formula; symmetry; case; theory; result; measured
orthorhombic ZnNiTiO₄; Imma; at 600 K; r2SCAN+U; "median mean free path (MFP) of heat-conducting phonons 31 nm; thermal-conductivity-weighted median phonon group velocity 3.6 km s⁻¹; κ-weighted median phonon relaxation time 7.6 ps"; -
triclinic SrGaS₃; P1̄; -; DFT-r2SCAN; "rms atomic displacement of strontium per Cartesian direction at 298 K 0.131 angstrom; rms atomic displacement of gallium per Cartesian direction at 298 K 0.111 angstrom; rms atomic displacement of sulfur per Cartesian direction at 298 K 0.125 angstrom"; -
tetragonal bismuth oxyfluoride (001) on top of tetragonal Ca₃BN₃ (110); -; -; r2SCAN+rVV10; "work of separation 0.890 J m⁻²; d_min (film–substrate) 2.22 angstrom; interface dipole potential 1.26 eV"; -
monoclinic Ca₂Zr₃O₈; C2/m; -; DFT-r2SCAN; "hydrostatic pressure coefficient of the energy gap 2.4 meV/GPa; computed volume deformation potential of the band gap aV -0.28 eV; computed V(∂Eg^dir/∂V) -0.31 eV; B 118 GPa"; -
monoclinic Ba₃In₂Sn₂; C2/m; -; DFT-r2SCAN; "Ba 5p PDOS per atom integrated over occupied states 6.0; mean energy of the filled barium 5p states measured from the Fermi level -14.08 eV; In 5s PDOS per atom integrated over occupied states 1.3; mean energy of the filled indium 5s states measured from the Fermi level -5.63 eV; In 5p PDOS per atom integrated over occupied states 2.6; mean energy of the filled indium 5p states measured from the Fermi level -2.05 eV"; -
monoclinic NbTeSe₂; P2/m; -; r2SCAN+rVV10; resistivity–mean free path product along the worst axis 85.1 ×10⁻¹⁶ Ω m²; -
orthorhombic PtSiAs; Pbca; -; DFT-r2SCAN; "average Bader volume of Pt 21.2 Å³; average Bader volume of Si 11.2 Å³; average Bader volume of As 19.2 Å³"; -
orthorhombic La₂Fe₄RhB₄; Fmmm; -; MACE-MPA-0 (machine-learned potential); minimum optical phonon frequency ω_min at the Γ point (imaginary modes negative) 79.01 cm⁻¹; -
trigonal CsLiPdF₆; P312; -; SevenNet-0 (machine-learned potential); "elastic constant C44 10.91 GPa; VRH Poisson's ratio 0.320; vL (polycrystal) 3.181 km s⁻¹; transverse acoustic velocity vT in polycrystalline form 1.637 km s⁻¹; Debye temperature from elastic constants 207.4 K"; -
orthorhombic Ba₂Au₄AgSi₃; C222; germanium replacing silicon (5-fold site), 1 in 9; DFT-PBEsol; electronic density of states near the Fermi level (within about 0.4 eV) 0.393 states/eV per atom; -
black zinc diphosphide; -; oxygen replacing phosphorus, site 4e at 0.08 0.74 0.89; r2SCAN with HSE06 band edges; emission FWHM at 300 K for hole capture in charge state -1 0.32 eV; -
rhombohedral LiSrSeCl; R3̄m; -; r2SCAN+rVV10; "minimum lithium–selenium bond distance d_min 2.56 angstrom; minimum strontium–chlorine bond distance d_min 2.87 angstrom"; -
InAlN2; P3m1; at 7.5 GPa; PBEsol on HSE06 bands+SOC; "directionally averaged electron mobility at 300 K 837.3 cm²/(V s); basal-plane electron mobility at 300 K 809.6 cm²/(V s); electron mobility (∥ c, 300 K) 892.6 cm²/(V s); orientation-averaged mobility of holes at 300 K 37.10 cm²/(V s); 300 K ab-plane hole mobility μh 47.44 cm²/(V s); hole mobility along the c axis at 300 K 16.43 cm²/(V s)"; -
Rb2CrCl3F; Immm; -; r2SCAN+U+rVV10; formation enthalpy -2.2 eV per atom; -
monoclinic KSb; P2₁/c; on the r2SCAN+rVV10 structure; G₀W₀@HSE06; computed direct gap Eg^dir 1.65 eV; band gap 0.9 eV
monoclinic NpO₂(SO₄); P2₁/c; -; r2SCAN shifted to the HSE06 gap; "refractive index at 589 nm nearly normal to the bc plane 1.78; 589 nm refractive index for polarization 8° off the c-axis 1.81; real part of the refractive index for E ∥ b at 589 nm 1.83"; -